First-principles data

crystal & symmetry & case & theory & remark & result \\
\hline
SrCdBiI & R$\bar{3}$m, No. 166 & - & r2SCAN+rVV10 & - & iodine 5p occupation number per atom 5.7; I 5p-band center vs. VBM (occupied states) -3.21 eV \\
YPt$_3$Ga$_3$ & R$\bar{3}$, No. 148 & - & r²SCAN & - & D(E$_F$) 0.24 per eV per atom \\
KNaSO4 & P3m1 & electrons & r2SCAN with spin–orbit coupling & - & maximum PF/τ at 300 K 3.1 ×10¹⁰ W/(m K² s); maximum PF/τ at 600 K 8.6 ×10¹⁰ W/(m K² s); maximum PF/τ at 900 K 15 ×10¹⁰ W/(m K² s) \\
Pb2CuUSe5 & Cmc21 & - & r2SCAN+rVV10 & - & mean net atomic charge of Pb from Bader analysis 0.98 e; mean net atomic charge of Cu from Bader analysis 0.40 e; mean net atomic charge of U from Bader analysis 1.95 e; mean net atomic charge of Se from Bader analysis -0.86 e \\
manganese chromite (MnCr$_2$O$_4$) & Fd$\bar{3}$m, No. 227 & - & r2SCAN+U & without LO-TO splitting & top zone-centre optical mode 683 cm^-1 \\
YVGe & P4/nmm, No. 129 & - & r²SCAN & - & Y 4d projected DOS at the Fermi level (states/eV per Y atom) 0.32; V 3d projected DOS at the Fermi level (states/eV per V atom) 0.75; Ge 4s projected DOS at the Fermi level (states/eV per Ge atom) 0.003; Ge 4p projected DOS at the Fermi level (states/eV per Ge atom) 0.045 \\
TiRe$_4$N$_3$ & P$\bar{6}$m2, No. 187 & gap: HSE06, wavelength: 365, period: 100, width: 30, height: 150 & Meep, on r2SCAN & - & wire-grid polarizer extinction ratio at 365 nm 61.2 dB; wire-grid polarizer transmittance at 365 nm 58 % \\
junction between InAs$_{0.875}$Sb$_{0.125}$ and AlSb on a (001) InAs substrate & - & - & HSE06 with spin–orbit coupling & - & ΔE$_c$ (AlSb relative to InAs$_{0.875}$Sb$_{0.125}$) 1.347 eV; ΔE$_v$ (InAs$_{0.875}$Sb$_{0.125}$ relative to AlSb) -0.063 eV; theoretical energy gap of InAs$_{0.875}$Sb$_{0.125}$ 0.136 eV; theoretical energy gap of AlSb 1.419 eV \\
chalcopyrite silver gallium sulfide & - & - & r2SCAN shifted to the HSE06 gap & - & theoretical onset–gap separation (E$_{onset}$ − E$_{gap}$) 0.14 eV; optical absorption edge at 10 μm⁻¹ (direct transitions only) 3.53 eV; α$_{dir}$(589 nm) 0.00 per μm; ideal solar cell efficiency for a 0.5 μm thick absorber with direct absorption only 14.2 % \\
RbSnSb & P3m1, No. 156 & - & TM & - & theoretical band gap 0.3 eV \\
Zn4MnTe5 & I-4 & at 300 K & r2SCAN+rVV10 & - & lattice component of thermal conductivity (κ$_l$) 14 W/m-K; isotopically pure κ$_{ph}$ 14 W/m-K; lattice thermal conductivity at a grain size of 100 nm 4.4 W/m-K; thermal diffusivity due to phonons 9.9 mm²/s; isochoric heat capacity per unit volume 1.39 MJ/(m³ K); anharmonic phonon linewidth as a percentage of phonon frequency (weighted by heat capacity) 1.1 \\
Hf$_4$InC$_2$S & P$\bar{6}$m2, No. 187 & - & r²SCAN & - & ε″ (interband, 0.5 eV) 42; ε″ (interband, 0.75 eV) 35; ε″ (interband, 1 eV) 32; ε″ (interband, 1.25 eV) 28; ε″ (interband, 1.5 eV) 21; ε″ (interband, 2 eV) 16 \\
SrCuTeO$_6$ & P312, No. 149 & - & r²SCAN & - & energy above the convex hull 69 meV/atom; cohesive energy 4.19 eV/atom; mass per unit volume 5.10 g/cm^3; spin-orbit-corrected formation energy per atom -1.407 eV/atom \\
RuAl (110)/LaSb$_5$O$_{12}$ (10$\bar{1}$4) interface & - & - & r2SCAN+rVV10 & - & shortest distance across the interface 1.74 Å \\
Sc6C2PS3 & C2/m & - & r²SCAN & - & width of the hyperbolic frequency range 0.00 eV; average interband dielectric loss factor ε″ over the 800–2500 nm band 0.70 \\
MnZrTe$_3$ & P2$_1$/m, No. 11 & T = 600 K & r2SCAN+rVV10 & - & phonon frequency below which 50% of the heat is carried 34 cm^-1; phonon frequency below which 90% of the heat is carried 107 cm^-1 \\
Re on InAlP2(001) & - & - & r2SCAN with HSE06 band edges & this method failed a lab check: a barrier's change between two contacts on one III–V crystal; this method failed a lab check: a barrier's change between two nitrides or other such compounds on Si or Ge & n-SBH 1.02 eV; p-SBH 1.21 eV \\
Ta$_3$W$_2$Ti & P3m1, No. 156 & - & PBEsol & - & elastic tensor component C$_{33}$ 334.7 GPa; elastic tensor component C$_{44}$ 87.70 GPa; direction-averaged ω$_p$ 5.495 eV; Drude plasma frequency for light polarized in the basal plane 5.557 eV; c-axis Drude plasma frequency 5.370 eV; orientation-averaged ρλ product 7.575 10⁻¹⁶ Ω m² \\
P21/c Ba2Bi2O5(100) on P42/nmc ZrO2(101) & - & - & r2SCAN+rVV10 & - & ideal work of separation (W$_{sep}$) 1.07 J/m^2; shortest distance across the interface 2.00 Å; interface dipole -1.38 eV \\
CaAg2Ge & Cm & - & r²SCAN & - & optical dielectric constant (real part, 633 nm) 0.13; dielectric loss factor ε″ at 633 nm wavelength 18 \\
KMg$_4$Bi$_3$ & P4/mmm, No. 123 & - & r2SCAN+D3(BJ) & - & theoretical direct band gap 0.920 eV \\
CoGeF$_6$ & R$\bar{3}$, No. 148 & - & r2SCAN+U & - & average Bader volume of Co 9.2 Å3; average Bader volume of Ge 5.4 Å3; average Bader volume of F 13.4 Å3 \\
Ag2ZnSiTe4 & I-4 & (110) surface & r²SCAN & - & γ$_{surf}$ 0.4 J/m^2 \\
LaPd$_7$As$_2$ & I4/mmm, No. 139 & (100) slab, 6.2-Å-thick slab & PBEsol & - & theoretical band gap 0.0 eV \\